{"compound": "Ag2MoO4 (111)/RbLuS2 (0001) heterointerface", "method": "r2SCAN+rVV10 with HSE06 band edges", "valence offset (film less substrate) [eV]": -0.69, "conduction offset (film less substrate) [eV]": -0.42}
{"compound": "cubic CdS (110)/cubic CuI (110) heterointerface", "method": "r2SCAN+rVV10 with dielectric-dependent hybrid r2SCAN band edges", "remark": "not checked against measurements", "valence offset (film less substrate) [eV]": -1.34, "conduction offset (film less substrate) [eV]": -1.67}
{"compound": "I222 Ag2BaSnS4(010) on F-43m GaAs(111)B", "method": "r2SCAN+rVV10 with HSE06 band edges", "valence offset (film less substrate) [eV]": 0.203, "conduction offset (film less substrate) [eV]": 0.217}
{"compound": "ZrSiO4 (110)/CoO (100) heterointerface", "method": "r2SCAN+rVV10 with HSE06 band edges", "valence offset (film less substrate) [eV]": -3.20, "conduction offset (film less substrate) [eV]": -0.32}
{"compound": "Ga2AsP (112) [zincblende (110)]/GaSb (110) heterointerface", "method": "r2SCAN+rVV10 with HSE06 band edges", "valence offset (film less substrate) [eV]": -0.415, "conduction offset (film less substrate) [eV]": 0.730}
{"compound": "Bi2Te2S (0001)/PbS (111) heterointerface", "method": "r2SCAN+rVV10 with HSE06 band edges", "valence offset (film less substrate) [eV]": -1.18, "conduction offset (film less substrate) [eV]": -1.39}
{"compound": "La2SiO5 (010)/AgScO2 (01-12) heterointerface", "method": "r2SCAN+rVV10 with HSE06 band edges", "valence offset (film less substrate) [eV]": -1.39, "conduction offset (film less substrate) [eV]": 1.33}
{"compound": "SrY2O4 (001)/BaSnO3 (110) heterointerface", "method": "r2SCAN+rVV10 with HSE06 band edges", "valence offset (film less substrate) [eV]": 0.914, "conduction offset (film less substrate) [eV]": 3.63}